Calculations on Mo1 Re1 S2 Te2 (Imm2) with DFT (PBEsol) yield a volume of the unit cell (24 atoms) of 512.0 Å³. With BLYP, we obtain for In1 Mg5 Pd1 (P4/mmm) a volume of the unit cell of 156.9 Å³ and a number of atoms in the cell of 7.